DFT results

## monoclinic Bi2LaNa3S6 [C2/m]
HSE06 results
calculated least direct gap: 3.10 eV
calculated band gap with spin-orbit coupling: 2.28 eV
calculated least direct gap with spin-orbit coupling: 2.42 eV